Within r2SCAN+rVV10, orthorhombic Ba5Sb4 (001) on top of tetragonal GeO2 (100) is found to have a separation work of 0.791 J/m2, a minimum atom–atom distance between film and substrate of 2.75 Å and an interface dipole Δ of -2.99 eV.